First-principles data

compound; symmetry; method; result
TaMoS4 (tantalum molybdenum sulfide); Pm; r2SCAN+rVV10; "Ta 5d orbital occupancy per atom 3.8; Mo 4d orbital occupancy per atom 5.1; molybdenum 4d band centre (filled states only, valence band top at zero) -2.88 eV; S 3p orbital occupancy per atom 4.3; sulfur 3p band centre (filled states only, valence band top at zero) -3.14 eV"
Cs2Li3GaSe4; Ibam; r2SCAN+rVV10; "Cs 5p orbital occupancy per atom 6.0; cesium 5p band centre (filled states only, valence band top at zero) -7.83 eV; Ga 4s orbital occupancy per atom 1.0; gallium 4s band centre (filled states only, valence band top at zero) -6.44 eV; Ga 4p orbital occupancy per atom 1.8; Se 4p orbital occupancy per atom 5.1"